## AlIn₂N₃ (space group Cmc2₁, No. 36)
r2SCAN+rVV10 with independent particles and HSE06's gap, at long wavelengths results
long-wavelength birefringence in the independent-particle approximation: 0.008
n(0) (IPA): 2.35